DFT results

ordered Ba0.75Sr0.25Ag (space group Pm)
functional: r²SCAN
first-neighbor distance r(Ag–Ag): 2.92 angstrom
minimum Sr–Ag interatomic distance: 3.36 angstrom
minimum Ba–Ag interatomic distance: 3.43 angstrom

Ti5CuIn4 (space group P4/mmm)
functional: r²SCAN
Ti 3d orbital occupancy per atom: 2.9
centre of gravity of the occupied Ti 3d states with respect to the Fermi energy: -1.34 eV
Cu 3d orbital occupancy per atom: 9.6
centre of gravity of the occupied Cu 3d states with respect to the Fermi energy: -3.42 eV
In 5s orbital occupancy per atom: 1.1
centre of gravity of the occupied In 5s states with respect to the Fermi energy: -6.30 eV